Calculated properties

crystal  method  remark  E$_{c}$ − E$_{F}$ at the interface [eV]  E$_{F}$ − E$_{v}$ at the interface [eV]
Nb3Ir on 4H-SiC(000-1)  r2SCAN with HSE06 band edges  this method failed its lab check  1.40  1.74